When GeIr2O6 in P21/c is calculated with r²SCAN, the net magnetic moment is 0.00 μB/atom.
We ran r2SCAN+U shifted to the HSE06 gap on FrFe(CO3)2 in R-3 and found that its refractive index at long wavelengths is 1.76, its electronic permittivity is 3.08, its refractive index at 589 nm is 1.80, its birefringence at long wavelengths is 0.198, its birefringence at 589 nm is 0.224 and its Abbe number is 19.
When Ru5Al4Si in P4/mmm is calculated with r²SCAN, the width of hyperbolic range is 0.00 eV and the mean interband ε2 from 800 to 2500 nm is 5.1.
When TbNi2B2C in I4/mmm is calculated with r²SCAN, the electrons per atom (filled shells, Tb 5d) is 2.0, the band centre from the Fermi level (filled shells, Tb 5d) is -4.01 eV, the electrons per atom (filled shells, Ni 3d) is 8.8, the band centre from the Fermi level (filled shells, Ni 3d) is -2.58 eV, the electrons per atom (filled shells, B 2p) is 2.6 and the band centre from the Fermi level (filled shells, B 2p) is -4.91 eV.
When a LaYO3(110)/CaMg2N2(0001) stack is calculated with r2SCAN+rVV10, the work of separation is 1.09 J/m², the shortest distance across is 1.94 Å and the interface dipole is -0.44 eV.
We ran r2SCAN+rVV10 and HSE06 on Y4MnSe7 in Cm and found that its electronic permittivity is 7.32, its ionic permittivity is 20.3, its refractive index is 2.71, its birefringence is 0.077, its reflectance below the gap is 0.212 and its electronic polarisability is 48.1 Å³ per formula unit.
When Rb2GeF4Br2 in I4/mmm is calculated with PBEsol, the lowest optical phonon at the zone centre (negative if imaginary) is 29.26 cm⁻¹, the mean electronic relative permittivity is 2.374, the long-wavelength refractive index (mean over directions) is 1.541 and the birefringence (extraordinary less ordinary index) is 0.106.
When TaPd in Pmma is calculated with HSE06, the lowest optical phonon at the zone centre (negative if imaginary) is -32.94 cm⁻¹.
We ran r²SCAN on Zr2Nb3CrN6 in P3m1 (nonmagnetic calculation) (remark: doubtful) and found that its energy relative to the ferromagnetic start is 797.5 meV per Cr atom.
When Pd3ZnAl2 in P4/mmm is calculated with r²SCAN (remark: metallic, and in good metals electrons carry most of the heat), the bulk over shear modulus is 3.38, the longitudinal sound speed is 5.18 km/s, the transverse sound speed is 2.39 km/s, the mean sound speed is 2.69 km/s, the Debye temperature is 331 K and the minimum lattice thermal conductivity is 0.95 W/(m K).
We ran r²SCAN on monoclinic cadmium(II) hydroxide and found that its elastic constant (C11) is 86.9 GPa, its elastic constant (C12) is 54.9 GPa, its elastic constant (C13) is 55.9 GPa, its elastic constant (C22) is 93.6 GPa, its elastic constant (C23) is 44.2 GPa and its elastic constant (C33) is 85.7 GPa.
When LiSr2CuP2 in P-6m2 is calculated with HSE06, the calculated band gap is 1.34 eV.